Simulation summary

| compound | space group | system | functional | result |
|---|---|---|---|---|
| Fe$_{2}$Re$_{3}$B | P6$_{3}$/mmc | - | r2SCAN meta-GGA | total magnetic moment per atom 0.00 μB/atom |
| Ba3MnFe2O8 | P-3m1 | - | r2SCAN+U | effective hole mass parallel to the ab plane 4.7 m0; hole effective mass along [001] 6.3 m0 |
| HfAsSe | Immm | - | HSE06 hybrid DFT | computed electronic band gap 0.00 eV |
| IrPtS$_{4}$ | C2/m | 193Ir Mössbauer spectroscopy | r2SCAN+rVV10 | δ$_{IS}$ (Ir, rel. to Ir metal) -0.23 mm/s |
| Ga3Al5As8 | R3m | - | DFT (PBEsol) | minimum optical phonon frequency ω$_{min}$ at the Γ point (imaginary modes negative) 32.35 1/cm; orientation-averaged phonon thermal conductivity at 300 K 31.06 W m-1 K-1; lattice thermal conductivity κ$_{⊥}$ (normal to c) at 300 K 34.42 W m-1 K-1; c-axis lattice thermal conductivity at 300 K 24.36 W m-1 K-1; orientation-averaged phonon thermal conductivity at 300 K for isotopically pure material 31.34 W m-1 K-1 |
| TaLi$_{5}$O$_{5}$ | C2/m | - | HSE06 hybrid DFT | computed electronic band gap 5.40 eV |
| Co$_{6}$Y$_{12}$Sb | Im-3 | - | r2SCAN meta-GGA | EFG tensor eigenvalue V$_{zz}$ for Y -5.64 ×10²¹ V/m²; yttrium electric field gradient (EFG) asymmetry parameter 0.22; EFG tensor eigenvalue V$_{zz}$ for Co 6.14 ×10²¹ V/m²; cobalt electric field gradient (EFG) asymmetry parameter 0.94; magnitude of the Co quadrupole coupling constant 62.4 MHz; highest-frequency Co NQR line 12.1 MHz |
| Ga$_{3}$InTe$_{3}$S | P3m1 | - | DFT-LDA | computed lowest direct bandgap 0.410 eV |